Simulation summary

chalcopyrite MgSnAs2, temperature: 300, mass of: Mg, mass: 112.4 | Boltzmann equation in r2SCAN, with Mg's mass set to 112.4 | mean lattice thermal conductivity at 300 K by the Boltzmann equation in r2SCAN, with one element's mass changed: 12.34 W/(m K) | lattice thermal conductivity in its best direction at 300 K by the Boltzmann equation in r2SCAN, with one element's mass changed: 13.05 W/(m K) | lattice thermal conductivity in its worst direction at 300 K by the Boltzmann equation in r2SCAN, with one element's mass changed: 11.98 W/(m K) | ratio of the best direction's lattice thermal conductivity to the worst's at 300 K by the Boltzmann equation in r2SCAN, with one element's mass changed: 1.09 | mean lattice thermal conductivity with one isotope of each element at 300 K by the Boltzmann equation in r2SCAN, with one element's mass changed: 12.69 W/(m K) | mean width of the phonons, as a share of their frequency, at 300 K by the Boltzmann equation in r2SCAN, with one element's mass changed: 0.97 %
MgZn2Te3 (space group Imm2, #44), temperature: 300, mass of: Te, mass: 79.0 | Boltzmann equation in r2SCAN+rVV10, with Te's mass set to 79 | mean lattice thermal conductivity at 300 K by the Boltzmann equation in r2SCAN, with one element's mass changed: 10.49 W/(m K) | lattice thermal conductivity in its best direction at 300 K by the Boltzmann equation in r2SCAN, with one element's mass changed: 11.27 W/(m K) | lattice thermal conductivity in its worst direction at 300 K by the Boltzmann equation in r2SCAN, with one element's mass changed: 10.06 W/(m K) | ratio of the best direction's lattice thermal conductivity to the worst's at 300 K by the Boltzmann equation in r2SCAN, with one element's mass changed: 1.12 | mean lattice thermal conductivity with one isotope of each element at 300 K by the Boltzmann equation in r2SCAN, with one element's mass changed: 10.78 W/(m K) | mean width of the phonons, as a share of their frequency, at 300 K by the Boltzmann equation in r2SCAN, with one element's mass changed: 1.13 %
CuAlTe2 (space group I-42d), temperature: 300, mass of: Al, mass: 69.7 | Boltzmann equation in r2SCAN+rVV10, with Al's mass set to 69.7 | mean lattice thermal conductivity at 300 K by the Boltzmann equation in r2SCAN, with one element's mass changed: 12.34 W/(m K) | lattice thermal conductivity in its best direction at 300 K by the Boltzmann equation in r2SCAN, with one element's mass changed: 12.61 W/(m K) | lattice thermal conductivity in its worst direction at 300 K by the Boltzmann equation in r2SCAN, with one element's mass changed: 12.21 W/(m K) | ratio of the best direction's lattice thermal conductivity to the worst's at 300 K by the Boltzmann equation in r2SCAN, with one element's mass changed: 1.03 | mean lattice thermal conductivity with one isotope of each element at 300 K by the Boltzmann equation in r2SCAN, with one element's mass changed: 12.54 W/(m K) | mean width of the phonons, as a share of their frequency, at 300 K by the Boltzmann equation in r2SCAN, with one element's mass changed: 1.04 %
ordered Mg0.2Cd0.8Se (space group I-4, #82), temperature: 300, grain: 20, mass of: Mg, mass: 112.4 | Boltzmann equation in r2SCAN+rVV10, with Mg's mass set to 112.4 | mean lattice thermal conductivity at 300 K by the Boltzmann equation in r2SCAN, with one element's mass changed: 5.86 W/(m K) | lattice thermal conductivity in its best direction at 300 K by the Boltzmann equation in r2SCAN, with one element's mass changed: 6.21 W/(m K) | lattice thermal conductivity in its worst direction at 300 K by the Boltzmann equation in r2SCAN, with one element's mass changed: 5.15 W/(m K) | ratio of the best direction's lattice thermal conductivity to the worst's at 300 K by the Boltzmann equation in r2SCAN, with one element's mass changed: 1.21 | mean lattice thermal conductivity with one isotope of each element at 300 K by the Boltzmann equation in r2SCAN, with one element's mass changed: 5.95 W/(m K) | mean width of the phonons, as a share of their frequency, at 300 K by the Boltzmann equation in r2SCAN, with one element's mass changed: 2.34 %
ordered Ga0.25Al0.75N (space group P-43m, #215), temperature: 300, mass of: Ga, mass: 27.0 | Boltzmann equation in r2SCAN, with Ga's mass set to 27 | mean lattice thermal conductivity at 300 K by the Boltzmann equation in r2SCAN, with one element's mass changed: 236.29 W/(m K) | lattice thermal conductivity in its best direction at 300 K by the Boltzmann equation in r2SCAN, with one element's mass changed: 236.29 W/(m K) | lattice thermal conductivity in its worst direction at 300 K by the Boltzmann equation in r2SCAN, with one element's mass changed: 236.29 W/(m K) | ratio of the best direction's lattice thermal conductivity to the worst's at 300 K by the Boltzmann equation in r2SCAN, with one element's mass changed: 1.00 | mean lattice thermal conductivity with one isotope of each element at 300 K by the Boltzmann equation in r2SCAN, with one element's mass changed: 241.39 W/(m K) | mean width of the phonons, as a share of their frequency, at 300 K by the Boltzmann equation in r2SCAN, with one element's mass changed: 0.20 %